DFT results

MoPtNiAl3 (space group Amm2); PBEsol; cell volume V (12 atoms): 164.7 Å³
BaMgCr2O8 (space group P-3m1); r²SCAN; cell volume V: 185.4 Å³; number of atoms in the cell: 12
Ca2ScCu9 (space group C2/m); r²SCAN; cell volume V: 364.5 Å³; number of formula units Z: 2
Mn5FeSi2 (space group Amm2); r²SCAN; cell volume V: 200.4 Å³; number of formula units Z: 2; volume per atom: 12.52 Å³
Ge2SbVO6 (space group Amm2); PBE; cell volume V: 339.6 Å³; number of formula units Z: 2
La4UReRu (space group Cc); r²SCAN; cell volume V (28 atoms): 805.3 Å³
WTa3O8 (space group Cmmm); PBE; cell volume V (Z = 2): 284.3 Å³
Tl2InNpS4 (space group P2/m); r2SCAN+rVV10; cell volume V: 205.0 Å³; number of formula units Z: 1; volume per atom: 25.63 Å³
Tl2Cu2PuTe4 (space group C2/m); r2SCAN+rVV10; cell volume V (18 atoms): 521.6 Å³
Heusler LiAg2Sn; r²SCAN; cell volume V (16 atoms): 289.9 Å³
Li2Si3O7 (space group Pbcm); PBEsol; cell volume V: 578.3 Å³; number of formula units Z: 4
HfMoCN (space group P31m); r²SCAN; cell volume V (12 atoms): 143.1 Å³; volume per atom: 11.92 Å³
RbSn4P3O12 (space group F-43c); r²SCAN; cell volume V: 2869 Å³; number of formula units Z: 8
NaCuZrO3 (space group Cmcm); r²SCAN; cell volume V (24 atoms): 335.8 Å³
LaRh2B2 (space group Fddd); r²SCAN; cell volume V (Z = 8): 604.0 Å³; volume per atom: 15.10 Å³
NaNi3O6 (space group C2/m); r2SCAN+U; cell volume V: 223.8 Å³; number of atoms in the cell: 20; volume per atom: 11.19 Å³
YCuO2 (space group Pmmn); r2SCAN+U; cell volume V: 106.2 Å³; number of atoms in the cell: 8
V2MoAu (space group P4/mmm); r2SCAN+D3(BJ)+SOC; cell volume V: 58.20 Å³; number of atoms in the cell: 4
GaMo4S8 (space group F-43m); AM05; cell volume V: 905.3 Å³; number of atoms in the cell: 52; volume per atom: 17.41 Å³
KTaS3 (space group R3m); PBEsol; cell volume V (hexagonal axes): 339.6 Å³; number of formula units Z: 3
BiF3 (space group P63/mmc); LDA; cell volume V (8 atoms): 100.8 Å³; volume per atom: 12.60 Å³
AlAu3O6 (space group P-1); MACE-MPA-0+D3(BJ) (machine-learned potential); cell volume V: 125.3 Å³; number of formula units Z: 1; volume per atom: 12.53 Å³
InGaN2 (space group Pmc21); r²SCAN; cell volume V: 107.2 Å³; number of formula units Z: 2
La3LuHf4O14 (space group R-3m); r2SCANh; cell volume V (hexagonal axes): 909.5 Å³; number of formula units Z: 3
ZrCr6P4 (space group P-6m2); r²SCAN; cell volume V: 136.1 Å³; number of formula units Z: 1
Na2Zn (space group I4/mmm); r²SCAN; cell volume V (Z = 2): 161.8 Å³; volume per atom: 26.97 Å³
CsZrCl3 (space group P63/mmc); PBE; cell volume V: 304.7 Å³; number of atoms in the cell: 10; volume per atom: 30.47 Å³
TaNbCo3Cu (space group R3m); PBEsol; cell volume V (hexagonal axes): 224.0 Å³; number of atoms in the cell: 18; volume per atom: 12.45 Å³
PdFe6 (space group C2/m); r²SCAN; cell volume V: 172.7 Å³; number of atoms in the cell: 14
Sr2Au6In (space group Fm-3m); PET-MAD-S 1.6 (machine-learned potential); cell volume V: 860.1 Å³; number of atoms in the cell: 36
Ba2Pd4PAs3 (space group P4mm); PET-OMat-S (machine-learned potential); cell volume V (10 atoms): 223.7 Å³; volume per atom: 22.37 Å³
AlB3N3P (space group P3m1); PBE+D3(BJ); cell volume V: 65.98 Å³; number of atoms in the cell: 8